Formula & Symmetry & Case & Functional & Result \\
\hline
sodium selenide (Na$_2$Se$_5$) & C2/m & at the lattice parameters of Na$_2$Te$_5$ & r2SCAN & lowest optical phonon at the zone centre (negative if imaginary) -89.16 cm⁻¹ \\
C15H11AgCl3N5O3 & P-1 & - & r2SCAN+rVV10 & elastic constant (C45) -5.1 GPa; elastic constant (C46) -3.2 GPa; elastic constant (C56) 1.3 GPa \\
barium gold gallium germanide (BaAu$_2$GaGe) & P4/nmm & - & r2SCAN & colour CIELAB (L*) 80; colour CIELAB (a*) -3; colour CIELAB (b*) 7; colour CIELAB (C*) 8 \\
Td-WTe$_2$/monolayer ZrS$_2$ & - & - & r2SCAN+rVV10 & unrelaxed work of separation 0.252 J/m²; spacing 3.331 Å; work function of the contact 4.701 eV; change of vacuum level on adding the sheet 0.616 eV \\